{"formula": "orthorhombic In3Zn3Sc2", "sg": "Pmmm", "case": "Nb incorporated on the Sc sublattice (Nb_Sc), 12.5% Nb", "xc": "PBEsol", "density of states within about 0.4 eV of the Fermi level [states/eV per atom]": 0.418}
{"formula": "tetragonal Al4InAg3La2", "sg": "P-4m2", "case": "Mg incorporated on the Ag sublattice (Mg_Ag) (5-fold site), 1 in 12", "xc": "r²SCAN", "density of states within about 0.4 eV of the Fermi level [states/eV per atom]": 0.422}